Cu3Al (P63/mmc), (10-10) surface, 8.9 Å film | optB86b-vdW | density of states within about 0.2 eV of the Fermi level: 0.298 states/eV per atom